DFT results

Calculations on AuAgBr2 in #49 with a calculation of effective masses (r²SCAN on HSE06+D3's structure, without spin-orbit coupling) yield an electron effective mass in the lightest direction of 0.31 m0, a heaviest principal electron mass of 0.84 m0, an electron effective mass for density of states calculations of 0.45 m0, a splitting between the lowest and next conduction bands at the conduction band minimum of 1.06 eV, a minimum CB to CB+1 separation ΔE_min around the CBM of 0.85 eV and a direction-averaged hole mass of 0.49 m0.
With r2SCAN meta-GGA, we obtain for InMg2BiO6 in #146 an electron effective mass in the lightest direction of 0.37 m0, a heaviest principal electron mass of 0.38 m0, an electron effective mass for density of states calculations of 0.36 m0, a splitting between the lowest and next conduction bands at the conduction band minimum of 4.15 eV, a minimum CB to CB+1 separation ΔE_min around the CBM of 4.06 eV and a lowest hole effective mass in any crystal direction of 3.58 m0.
Calculations on In3LaO6 in #148 with r2SCAN meta-GGA yield an electron effective mass in the lightest direction of 0.35 m0, a heaviest principal electron mass of 0.41 m0, an electron effective mass for density of states calculations of 0.37 m0, a splitting between the lowest and next conduction bands at the conduction band minimum of 2.64 eV, a minimum CB to CB+1 separation ΔE_min around the CBM of 2.54 eV and an energy of the lowest opposite-spin conduction state above the conduction band minimum of 0.00 eV.
Calculations on BiCa2O2Br3 in #63 with PBE+D3 yield an electron effective mass in the lightest direction of 0.43 m0, an electron effective mass for density of states calculations of 1.37 m0, a splitting between the lowest and next conduction bands at the conduction band minimum of 1.42 eV, a minimum CB to CB+1 separation ΔE_min around the CBM of 1.25 eV, a lowest hole effective mass in any crystal direction of 1.14 m0 and a hole DOS mass of 5.37 m0.
With r2SCAN meta-GGA, we obtain for HfCuLiSe3 in #36 an electron effective mass in the lightest direction of 0.29 m0, a heaviest principal electron mass of 2.67 m0, an electron effective mass for density of states calculations of 1.28 m0, a splitting between the lowest and next conduction bands at the conduction band minimum of 0.28 eV, a minimum CB to CB+1 separation ΔE_min around the CBM of 0.00 eV and a lowest hole effective mass in any crystal direction of 0.63 m0.
Calculations on In2TeSe2 in #156 with r2SCAN meta-GGA yield an electron effective mass in the lightest direction of 0.14 m0, a heaviest principal electron mass of 0.15 m0, an electron effective mass for density of states calculations of 0.14 m0, a splitting between the lowest and next conduction bands at the conduction band minimum of 1.71 eV, a minimum CB to CB+1 separation ΔE_min around the CBM of 1.59 eV and a lowest hole effective mass in any crystal direction of 0.99 m0.
With r²SCAN+rVV10, we obtain for ScSeBr in #59 an electron effective mass in the lightest direction of 1.04 m0, a heaviest principal electron mass of 2.22 m0, an electron effective mass for density of states calculations of 2.92 m0, a splitting between the lowest and next conduction bands at the conduction band minimum of 0.00 eV, a minimum CB to CB+1 separation ΔE_min around the CBM of 0.00 eV and a lowest hole effective mass in any crystal direction of 0.29 m0.
With r²SCAN+rVV10, we obtain for Mg5SrAs4 in #10 an electron effective mass in the lightest direction of 0.25 m0, a heaviest principal electron mass of 1.15 m0, an electron effective mass for density of states calculations of 0.62 m0, a splitting between the lowest and next conduction bands at the conduction band minimum of 0.43 eV, a minimum CB to CB+1 separation ΔE_min around the CBM of 0.14 eV and an energy of the lowest opposite-spin conduction state above the conduction band minimum of 0.00 eV.